Crystal & Symmetry & Method & Calculated band gap [eV] \\
\hline
Tl2GaPaCl8 & P2/m & HSE & 1.94 \\